HfGeS3 in No. 62 by r2SCAN meta-GGA → λ (r2SCAN, electron doping of 0.05 e/atom) 0.46, logarithmic average phonon frequency ω_log at a doping of 0.05 electrons per atom in r2SCAN 12.3 meV, superconducting critical temperature Tc at an electron doping of 0.05 per atom (anisotropic theory, r2SCAN) 2.0 K, Tc at 0.05 e/atom electron doping (r2SCAN) 1.0 K